commensurate CDW 1T-tantalum diselenide [#2] was studied in r²SCAN+rVV10, where its states at Fermi level with spin-orbit coupling equals 0.20 per eV per atom.
the La-Ag-Au compound La3Ag4Au4 [#71] was studied in DFT (r2SCAN), where its states at Fermi level with spin-orbit coupling equals 0.52 per eV per atom.
the Ca-Mg-Sn compound CaMg2Sn2 [#129] was studied in DFT (r2SCAN), where its states at Fermi level with spin-orbit coupling equals 0.14 per eV per atom.
the Fe-Co-Pt compound Fe2Co2Pt3 [#65] was studied in DFT (r2SCAN), where its states at Fermi level with spin-orbit coupling equals 0.49 per eV per atom and its cohesive energy with spin-orbit coupling equals 5.05 eV/atom.
Within DFT (r2SCAN), the Ba-Mg-Sn compound BaMgSn [#194] is found to have a states at Fermi level with spin-orbit coupling of 0.018 per eV per atom.
Within DFT (r2SCAN), the Hf-Zr-Sn compound HfZr2Sn [#123] is found to have a states at Fermi level with spin-orbit coupling of 0.88 per eV per atom.
YAuP2 [P4/nmm] was studied in DFT (r2SCAN), where its states at Fermi level with spin-orbit coupling equals 0.22 per eV per atom.
Co2RhPt [I4/mmm] was studied in DFT (r2SCAN), where its states at Fermi level with spin-orbit coupling equals 0.76 per eV per atom and its cohesive energy with spin-orbit coupling equals 4.98 eV/atom.
the Fr-Au-Tl compound Fr2Au2Tl [#15] was studied in DFT (r2SCAN), where its states at Fermi level with spin-orbit coupling equals 0.30 per eV per atom.
Fe4Co3Ir [P4/mmm] was studied in DFT (r2SCAN), where its states at Fermi level with spin-orbit coupling equals 0.44 per eV per atom and its cohesive energy with spin-orbit coupling equals 5.04 eV/atom.
the Ca-Rh-Ga-Sn compound CaRh2GaSn [#129] was studied in DFT (r2SCAN), where its states at Fermi level with spin-orbit coupling equals 0.47 per eV per atom.
the Hf-Co-Ni compound Hf2Co3Ni4 [#69] was studied in DFT (r2SCAN), where its states at Fermi level with spin-orbit coupling equals 0.70 per eV per atom and its cohesive energy with spin-orbit coupling equals 5.26 eV/atom.
the scandium iridium gallium boride Sc2Ir5GaB2 [#127] was studied in DFT (r2SCAN), where its states at Fermi level with spin-orbit coupling equals 0.11 per eV per atom.
the titanium tantalum aluminum carbide TiTaAlC [#186] was studied in DFT (r2SCAN), where its states at Fermi level with spin-orbit coupling equals 0.32 per eV per atom and its cohesive energy with spin-orbit coupling equals 6.58 eV/atom.
Within DFT (r2SCAN), the Ba-Pt-Au compound Ba2Pt5Au12 [#166] is found to have a states at Fermi level with spin-orbit coupling of 0.43 per eV per atom.
Bi2La4N2Se [#12] was studied in r²SCAN+rVV10, where its states at Fermi level with spin-orbit coupling equals 0.24 per eV per atom.